Simulation summary

We ran r2SCAN on Sc2AsTe (P63/mmc, no. 194) and found that its CV at 50 K is 25.6 J/(mol K), its CV at 100 K is 62.0 J/(mol K), its CV at 200 K is 87.2 J/(mol K), its CV at 298 K is 94.0 J/(mol K), its CV at 600 K is 98.4 J/(mol K) and its CV at 1000 K is 99.2 J/(mol K). When InF (P4/nmm) is calculated with r2SCAN+rVV10, the E_hull is 23 meV atom⁻¹, the cohesive energy per atom is 3.64 eV/atom, the density of states at the Fermi energy is 0.08 per eV per atom, the γ_band is 0.36 mJ/(mol K²) and the crystal density is 6.03 g/cm3.